First-principles data

HfMo3C2N2 in P3m1, No. 156 by r2SCAN → cell volume (Z = 1) 85.83 Å³
CaBe2N2 in P-3m1, No. 164 by r2SCAN → cell volume 45.50 Å³, number of atoms in the cell 5
monoclinic BaCO3 in P2_1/m, No. 11 by r2SCAN → volume of the unit cell (Z = 2) 156.8 Å³, volume per atom 15.68 Å³
NaSbS2 in Cc, No. 9 by r2SCAN+rVV10 → cell volume V 392.3 Å³, number of formula units Z 4
KLiI2 in Cmcm by LDA → volume of the unit cell 548.1 Å³, number of formula units Z 4
zinc-blende ZnS by PW91 → unit cell volume 160.3 Å³, number of atoms in the cell 8, volume per atom 20.03 Å³
Sr2TiMoO6 in P4/mmm, No. 123 by SevenNet-0 (machine-learned potential) → cell volume V (10 atoms) 129.3 Å³
CaFe2Si2 in I4/mmm, No. 139 by SCAN+rVV10 → cell volume V (10 atoms) 152.8 Å³
ZrNiP in P-6m2 by PET-OMat-S (machine-learned potential) → unit cell volume 44.43 Å³, number of atoms in the cell 3, volume per atom 14.81 Å³
Ba2Ge in P4/nmm, No. 129 by r2SCAN → unit cell volume 241.0 Å³, number of formula units Z 2
AuCu5P in P4/mmm, No. 123 by LDA → volume of the conventional unit cell (Z = 1) 88.00 Å³
A15 V3Ir by revPBE+D3 → unit cell volume 103.7 Å³, number of atoms in the cell 8